Computed values

r2SCAN+U predicts that YCrO4 (space group I41/amd) has an energy released on reaction with ice of 0.07 eV per molecule.